Computed values

Calculations on AlInAs2(100) (P-4m2) [zincblende (110)] deposited on YAG(110) (Ia-3d), coincidence cell 2 with r2SCAN+rVV10 with HSE06 band edges yield a valence band discontinuity ΔEv (positive if higher in AlInAs2) of 3.00 eV and a conduction band discontinuity ΔEc (positive if higher in AlInAs2) of -1.85 eV. Calculations on BaCaBiBr [R-3m] with HSE yield a computed electronic band gap of 2.45 eV. With vdW-DF2, we obtain for the (100) surface of Np2Pt2In [P4/mbm] (7.6 Å film) (remark: not the ground state) an electron work function of 3.66 eV. With r²SCAN, we obtain for CsCu3S3 [Pm-3n] an average volume per atom of 19.8 Å³/atom. Calculations on HfTiSe4 [P21] with HSE yield a computed electronic band gap of 0.77 eV. With SCAN, we obtain for CuSe3Br [Pmna] a computed electronic band gap of 1.23 eV. In experiments on CuSe3Br (phase not stated), the optical gap is 2.0 eV (single crystal, 298 K, approximate value, spectral reflectance). With r2SCAN+U, we obtain for K2PuSnBr8 [P2/m] an occupied Sn 5s band centre relative to the VBM of -6.13 eV, a n(Sn 5p) per atom summed over filled states of 1.6, a n(Br 4p) per atom summed over filled states of 5.4 and an occupied Br 4p band centre relative to the VBM of -2.38 eV. With r²SCAN, we obtain for SnP4O11 [P-1] a ΔE_hull of 26 meV per atom, a cohesive energy of the solid of 5.12 eV per atom, a calculated density of 3.07 g/cm^3 and a spin-orbit-corrected formation energy per atom of -2.112 eV per atom. Calculations on CuGa5S8 [P-4] with r²SCAN yield a calculated density of 3.85 g/cm^3, a decomposition energy (negative if stable) of 12 meV per atom and a cohesive energy of the solid of 3.76 eV per atom. With PBEsol+SOC, we obtain for AuPbBi [F-43m] (on the lattice of AuSnBi) a lowest optical-branch frequency at the BZ center (negative for an imaginary mode) of 81.04 cm-1. With r²SCAN, we obtain for Y2Zr3Si4 [P21/c] a ρ(300 K) of 77.7 μΩ-cm. With GGA-PBEsol, we obtain for AlB2N3 [P3m1] (+1% biaxial strain in the (11-20) plane) a computed electronic band gap of 2.73 eV. With r²SCAN, we obtain for GdZnAl [P63/mmc] a largest atom-resolved magnetic moment of 7.26 μB, a saturation magnetization of 1.40 T, a magnitude of the spin polarization at the Fermi level of 2 % and an energetic preference for ferromagnetism over the lowest-lying alternative ordering of 32 meV per magnetic atom. Calculations on a BeAs2(110) slab [C2/c] (2 As termination above BeAs) with r²SCAN yield a direction-averaged surface stress (tensile positive) of 0.4 N/m. With r²SCAN, we obtain for La2Ag4Zn3Al [P-4m2] a bare intraband plasma frequency ħω_p of 4.09 eV, a minimum unscreened ħω_p over polarizations of 3.19 eV, a lowest plasmon energy of 11.24 eV, a −ε1/ε2 at 633 nm of 0.75, a fraction of incident sunlight absorbed by an opaque specimen of 30 % and a VLT (10 nm film) of 33 %. Calculations on PbSnSSe [R3m] (+0.8% uniaxial strain along [1-100]) with CHGNet 0.3.0 (machine-learned potential) yield a lowest optical-branch frequency at the BZ center (negative for an imaginary mode) of 15.79 cm-1.